Computed values

We ran PET-MAD-S 1.6 (machine-learned potential) on Ba1 Pd1 Sn2 in Cmcm, no. 63 and found that its E_form is -0.8 eV atom⁻¹.

We ran r²SCAN on Al1 As1 Cl1 Cu4 Li2 in P4/nmm, no. 129 and found that its E_form is -0.7 eV atom⁻¹.

We ran GGA-PBEsol on Au2InO4 in I41/a and found that its E_form is -0.6 eV atom⁻¹.

When Li1 Mn1 Na1 Te2 in P3m1, no. 156 is calculated with r2SCAN+rVV10, the E_form is -0.9 eV atom⁻¹.